DFT results

barium tin niobium oxide Ba6SnNb4O18 (#166), La replacing Ba, Wyckoff site 6c, atomic coordinates 0, 0, 0.09 by r2SCAN with HSE06 band edges (remark: further charges may be stable) → number of unpaired electrons per defect of charge +1 0.00, number of unpaired electrons per defect of charge 0 1
strontium zirconium oxide Sr2Zr7O16 (#148), Zr self-interstitial by r2SCAN with HSE06 band edges (remark: further charges may be stable) → number of unpaired electrons per defect of charge +4 0.00, number of unpaired electrons per defect of charge +3 1, number of unpaired electrons per defect of charge +2 0.00, number of unpaired electrons per defect of charge +1 1
α-AgGaO2, Ga self-interstitial by r2SCAN with HSE06 band edges (remark: further charges may be stable) → number of unpaired electrons per defect of charge +3 0.00, number of unpaired electrons per defect of charge +2 1, number of unpaired electrons per defect of charge +1 0.00
CaAl2SiO6 (Cc), Si vacancy by r2SCAN with HSE06 band edges (remark: further charges may be stable) → number of unpaired electrons per defect of charge -4 0.00
copper molybdenum selenide Cu2MoSe4 (#111), antisite Mo on the Se sublattice by r2SCAN+rVV10 with HSE06 band edges → number of unpaired electrons per defect of charge 0 2, number of unpaired electrons per defect of charge -1 1
ZnSiSb2 (I-42d), interstitial Si by r2SCAN+rVV10 with HSE06 band edges → number of unpaired electrons per defect of charge +2 0.00, number of unpaired electrons per defect of charge +1 1, number of unpaired electrons per defect of charge 0 0.00, number of unpaired electrons per defect of charge -1 1, number of unpaired electrons per defect of charge -2 0.00
C3O9Y2 (#199), interstitial Cu atom by r2SCAN with HSE06 band edges (remark: further charges may be stable) → number of unpaired electrons per defect of charge +3 0.00, number of unpaired electrons per defect of charge +2 1, number of unpaired electrons per defect of charge +1 0.00, number of unpaired electrons per defect of charge -1 0.00
BeGeP2 (I-42d), Ge on P's site by r2SCAN with HSE06 band edges → number of unpaired electrons per defect of charge +1 0.00, number of unpaired electrons per defect of charge 0 1, number of unpaired electrons per defect of charge -1 0.00
rubidium titanium bromide RbTi2Br9 (#13), Ta replacing Ti by r2SCAN+rVV10 with HSE06 band edges → number of unpaired electrons per defect of charge +1 0.00, number of unpaired electrons per defect of charge 0 1
S3Sb2 (#2), S-site vacancy, 2i Wyckoff site with reduced coordinates (0.28, 0.43, 0.61) by r2SCAN+rVV10 with HSE06 band edges (remark: further charges may be stable; From another starting structure this defect rearranged the whole cell, so a lower form exists, its energies are upper limits, and its levels may be wrong) → number of unpaired electrons per defect of charge +2 0.00, number of unpaired electrons per defect of charge 0 0.00, number of unpaired electrons per defect of charge -1 1, number of unpaired electrons per defect of charge -2 0.00
O8P2SnSrZn (#2), Al replacing Zn by r2SCAN with HSE06 band edges → number of unpaired electrons per defect of charge +1 0.00, number of unpaired electrons per defect of charge 0 1, number of unpaired electrons per defect of charge -1 0.00
sinoite (N2OSi2), Nb replacing Si by r2SCAN with HSE06 band edges → number of unpaired electrons per defect of charge +1 0.00, number of unpaired electrons per defect of charge 0 1, number of unpaired electrons per defect of charge -1 2, number of unpaired electrons per defect of charge -2 1, number of unpaired electrons per defect of charge -3 0.00
BaO7Te2Zn (#40), Te-site vacancy, 4b (0.25, 0.43, 0.25) by r2SCAN with HSE06 band edges (remark: further charges may be stable) → number of unpaired electrons per defect of charge +2 0.00, number of unpaired electrons per defect of charge +1 1, number of unpaired electrons per defect of charge 0 0.00
BaSiO3 (P212121), K on Ba's site by r2SCAN with HSE06 band edges (remark: further charges may be stable) → number of unpaired electrons per defect of charge 0 1, number of unpaired electrons per defect of charge -1 0.00
Al4Sb3As (P-43m), Co on Al's site by r2SCAN+rVV10 with HSE06 band edges → number of unpaired electrons per defect of charge 0 2, number of unpaired electrons per defect of charge -1 3
La-Mg-Bi compound LaMg3Bi3 (#148), Bi-site vacancy by r2SCAN+rVV10 with HSE06 band edges → number of unpaired electrons per defect of charge +1 0.00, number of unpaired electrons per defect of charge 0 1
Ba2Bi2O5 (P21/c), N on O's site, site 2a at 0 0 0 by r2SCAN with HSE06 band edges (remark: further charges may be stable) → number of unpaired electrons per defect of charge +3 2, number of unpaired electrons per defect of charge -1 0.00
B4O7Pb (#31), Si replacing B, 4b (0.12, 0.67, 0.49) by r2SCAN with HSE06 band edges (remark: further charges may be stable) → number of unpaired electrons per defect of charge +1 0.00, number of unpaired electrons per defect of charge 0 1
C2LiO2 (#12), N replacing O, 4h site at (0, 0.26, 0.5) by r2SCAN with HSE06 band edges → number of unpaired electrons per defect of charge 0 1, number of unpaired electrons per defect of charge -1 0.00
BCu2InSe4 (#82), antisite Se on the B sublattice by r2SCAN with HSE06 band edges → number of unpaired electrons per defect of charge +1 0.00, number of unpaired electrons per defect of charge 0 1, number of unpaired electrons per defect of charge -1 0.00, number of unpaired electrons per defect of charge -2 1, number of unpaired electrons per defect of charge -3 0.00
barium strontium oxide BaSr2O3 (#164), Sr-site vacancy by r2SCAN with HSE06 band edges (remark: further charges may be stable) → number of unpaired electrons per defect of charge 0 0.00, number of unpaired electrons per defect of charge -1 1, number of unpaired electrons per defect of charge -2 0.00
InNbO4 (P2/c), O vacancy, site 4g at 0.24 0.12 0.6 by r2SCAN with HSE06 band edges (remark: further charges may be stable) → number of unpaired electrons per defect of charge +2 0.00, number of unpaired electrons per defect of charge 0 0.00, number of unpaired electrons per defect of charge -1 1
thallium bismuth telluride TlBiTe2 (#166), antisite Tl on the Bi sublattice by r2SCAN+rVV10 with HSE06 band edges (remark: further charges may be stable) → number of unpaired electrons per defect of charge 0 0.00, number of unpaired electrons per defect of charge -1 1, number of unpaired electrons per defect of charge -2 0.00
GeO5Pb3 (#4), N replacing O, at (0.33, 0.09, 0.31), Wyckoff 2a by r2SCAN with HSE06 band edges → number of unpaired electrons per defect of charge +3 2, number of unpaired electrons per defect of charge +1 0.00, number of unpaired electrons per defect of charge 0 1, number of unpaired electrons per defect of charge -1 0.00
BaKO7Si2Y (#14), K-site vacancy by r2SCAN with HSE06 band edges (remark: further charges may be stable) → number of unpaired electrons per defect of charge 0 1, number of unpaired electrons per defect of charge -1 0.00
Be2N3P (#36), N-site vacancy, 8b (0.16, 0.17, 0.38) by r2SCAN with HSE06 band edges (remark: further charges may be stable) → number of unpaired electrons per defect of charge +3 0.00, number of unpaired electrons per defect of charge +2 1, number of unpaired electrons per defect of charge +1 0.00, number of unpaired electrons per defect of charge -1 0.00, number of unpaired electrons per defect of charge -3 0.00
orthorhombic O5TiY2 (#62), F replacing O, Wyckoff site 4c, atomic coordinates 0.49, 0.25, 0.11 by r2SCAN with HSE06 band edges (remark: further charges may be stable) → number of unpaired electrons per defect of charge +1 0.00, number of unpaired electrons per defect of charge 0 1
Ag2HgI4 (P-42m), Na on Hg's site by r2SCAN+rVV10 with HSE06 band edges (remark: further charges may be stable) → number of unpaired electrons per defect of charge 0 1, number of unpaired electrons per defect of charge -1 0.00
BRbSe3 (#14), Sb replacing Se, site multiplicity 4, Wyckoff letter e, coordinates 0.44 0.68 0.68 by r2SCAN+rVV10 with HSE06 band edges → number of unpaired electrons per defect of charge +1 0.00, number of unpaired electrons per defect of charge 0 1, number of unpaired electrons per defect of charge -1 0.00
SrMgB2O5 (P21/c), Li on Mg's site by r2SCAN with HSE06 band edges (remark: further charges may be stable) → number of unpaired electrons per defect of charge 0 1, number of unpaired electrons per defect of charge -1 0.00
wurtzite-stannite CdCu2Se4Si, Si-site vacancy by r2SCAN with HSE06 band edges (remark: further charges may be stable) → number of unpaired electrons per defect of charge +2 0.00, number of unpaired electrons per defect of charge +1 1, number of unpaired electrons per defect of charge 0 2, number of unpaired electrons per defect of charge -2 0.00, number of unpaired electrons per defect of charge -3 1
Cu2MgSSiTe3 (#8), Al replacing Mg by r2SCAN+rVV10 with HSE06 band edges → number of unpaired electrons per defect of charge +1 0.00, number of unpaired electrons per defect of charge 0 1